DFT results

r2SCAN meta-GGA gives Cs₄Mg₂PbSn [Amm2, #38] an energy above hull of 0.0 meV/atom, a cohesive energy of 1.78 eV/atom, a density of 3.87 g/cm³ and a formation energy with spin-orbit coupling of -0.258 eV/atom.
HSE06 hybrid DFT predicts that PdNiGe [P4/nmm, #129] has a density of states within about 0.4 eV of the Fermi level of 0.133 states/eV per atom.
r2SCAN meta-GGA gives MgPd2In2 [P4/mbm] a reflectance (450 nm) of 67 %, a reflectance (550 nm) of 66 %, a reflectance (633 nm) of 64 % and a reflectance (650 nm) of 63 %.
r2SCAN meta-GGA predicts that LaMgZn₂Si₂ [P3̄m1, #164] has an electrons per atom (filled shells, La 5d) of 2.5, a band centre from the Fermi level (filled shells, La 5d) of -2.78 eV, an electrons per atom (filled shells, La 4f) of 0.2, a band centre from the Fermi level (filled shells, La 4f) of -1.71 eV, an electrons per atom (filled shells, Zn 3d) of 9.9 and a band centre from the Fermi level (filled shells, Zn 3d) of -8.14 eV.
HSE06 hybrid DFT gives RbLiTe [P-6m2] a calculated band gap of 2.9 eV.
r2SCAN meta-GGA gives Sc₃Mo₄ [I4/mmm, #139] a resistivity times mean free path along worst axis of 37.8 ×10⁻¹⁶ Ω m².
r²SCAN+rVV10 gives a-Ta₀.₅₁Si₀.₁₉Al₀.₁₅Ti₀.₁₅O₂.₁₈ (remark: a learned potential made the glass; this method failed its lab check; its conductivities tend to be low) a Allen-Feldman thermal conductivity (600 K) of 0.852 W/(m K).
r2SCAN meta-GGA predicts that Y₃HfAl₈ [P3m1, #156] has a states at the Fermi level per eV per atom of its element (Y 4d) of 0.76, a states at the Fermi level per eV per atom of its element (Hf 5d) of 0.99 and a states at the Fermi level per eV per atom of its element (Al 3p) of 0.18.
optB86b-vdW gives ordered InSe₀.₇₅S₀.₂₅ [R3m, #160] a hole mass (harmonic mean over directions) of 0.164 m_e.
DFT (PBEsol) gives Ba₂CuSi [R3m, #160] (remark: doubtful: two programs disagree under PBEsol) a resistivity times mean free path, ρλ (mean over directions) of 23.54 10⁻¹⁶ Ω m² and a resistivity times mean free path, ρλ (in the basal plane) of 21.47 10⁻¹⁶ Ω m².
r2SCAN meta-GGA gives IrAg₂Zn₈ [Immm, #71] a width of hyperbolic range of 0.00 eV and a mean interband ε2 from 800 to 2500 nm of 33.
r²SCAN+rVV10 gives C6H10N18O2 [P-1] an electron mass (at 4° from [110]) of 6.8 m_e and an electron mass (at 15° from [1−10]) of 11 m_e.
r2SCAN meta-GGA gives a Cr₅Si₃B(101̄0) slab [P6₃/mcm, #193] (Si termination above Cr) a tensile surface stress averaged over directions of 3.4 N/m.
r²SCAN+rVV10 gives V₂Pt₂Se₅Te₃ [P3m1, #156] a volume of 23 Å³/atom.
r²SCAN+U gives RbK₂UF₆ [R3, #146] an energy above hull of 57 meV/atom and a density of 3.99 g/cm³.
HSE06 hybrid DFT gives N on O's site next to Y on Zr's site in monoclinic ZrO2 [P21/c] (remark: N_O–Y_Zr(+6) has rearranged away from the named sites; the host may rearrange around N_O–Y_Zr(+6); N_O–Y_Zr(+6) may not be converged) a transition level above valence band (+6/+4) of 0.37 eV and a transition level below conduction band (+6/+4) of 4.84 eV.